Compound, Space group, Functional, Result
GeSTl, "R-3m, rhombohedral", vdW-DF3-opt2, cell volume (hexagonal axes) 481.3 Å³; number of atoms in the cell 18
MoSi2Ti, "Pmn21, orthorhombic", SevenNet-0 (machine-learned potential), cell volume (8 atoms) 114.8 Å³
AsP3, "R3, rhombohedral", r2SCAN, "cell volume (hexagonal axes, Z = 3) 246.8 Å³"
CGe11Si2, R3m, r2SCAN, cell volume (hexagonal axes) 877.6 Å³; number of formula units Z 3
Mo4GaSnC2, P-6m2, r2SCAN, cell volume 112.0 Å³; number of atoms in the cell 8; volume per atom 14.00 Å³
MgN5Ti4, "I4/m, tetragonal", r²SCANh, cell volume (20 atoms) 188.2 Å³; volume per atom 9.410 Å³
Cd3OSi, "Imma, orthorhombic", r2SCAN, cell volume (20 atoms) 377.2 Å³
CoGe2, "I4/mcm, tetragonal", PBEsol, cell volume 162.5 Å³; number of atoms in the cell 12; volume per atom 13.54 Å³
beta-NaFeO2-type CdGeN2, -, r²SCAN+rVV10, cell volume (Z = 4) 208.2 Å³
rhombohedral B4C, "R-3m, rhombohedral", B3LYP, cell volume (hexagonal axes) 333.4 Å³; number of formula units Z 9; volume per atom 7.410 Å³
Ru2BC, P-6m2, PBEsol, cell volume 156.4 Å³; number of atoms in the cell 16
Li3Ni4ZnO8, R-3m, PBE+U, cell volume (hexagonal axes) 429.6 Å³; number of formula units Z 3; volume per atom 8.950 Å³
B2GaInN4, "I-4, tetragonal", PET-OMAD-S (machine-learned potential), cell volume 142.7 Å³; number of formula units Z 2
MnNi4Sc, "F-43m, cubic", r2SCAN, cell volume (Z = 4) 304.6 Å³
CuPd2V, "P4/mmm, tetragonal", mBEEF, cell volume 53.57 Å³; number of formula units Z 1
Al3AsIn4P6, "Cm, monoclinic", PET-MAD-S 1.6 (machine-learned potential), cell volume (Z = 2) 663.1 Å³
Ca2OS3Zn2, "Pmm2, orthorhombic", WC, cell volume (8 atoms) 140.7 Å³; volume per atom 17.59 Å³
KTe, "P63/mmc, hexagonal", r²SCAN+rVV10, cell volume 324.9 Å³; number of atoms in the cell 8
Al2LaNi2Sc, "P-3m1, trigonal", HISS+SOC, cell volume 113.1 Å³; number of formula units Z 1
As5BGa2In2, "R3m, rhombohedral", GFN1-xTB (tight binding), "cell volume (hexagonal axes, Z = 3) 680.1 Å³"
Ge2Se3Sn4Te3, "P3m1, trigonal", PET-OMat-S (machine-learned potential), cell volume (12 atoms) 349.4 Å³
MnP2W, "P63/mmc, hexagonal", r2SCAN, cell volume (Z = 2) 111.7 Å³
AlCuTa2, "Pmmm, orthorhombic", PBE, cell volume 63.94 Å³; number of formula units Z 1
CrSe, "I-4m2, tetragonal", LDA, cell volume 77.42 Å³; number of atoms in the cell 4
perovskite LaLuO3, -, PBE, cell volume (20 atoms) 294.0 Å³
Co2NiPd6, "Fmmm, orthorhombic", PET-OMat-S (machine-learned potential), cell volume 501.9 Å³; number of formula units Z 4
Cl4H2, "Cm, monoclinic", r²SCAN+rVV10, cell volume (12 atoms) 258.4 Å³
Al2BaO4, "P6322, hexagonal", PBEsol, cell volume 206.6 Å³; number of atoms in the cell 14
GeB2Te, I-42d, r2SCAN, cell volume 257.9 Å³; number of formula units Z 4
Li2PdSe2, "Immm, orthorhombic", PBEsol, cell volume (Z = 2) 206.9 Å³
Ta5Cu, C2/m, r2SCAN, cell volume (12 atoms) 205.2 Å³
chalcopyrite N2SnZn, -, r2SCAN, cell volume (16 atoms) 215.6 Å³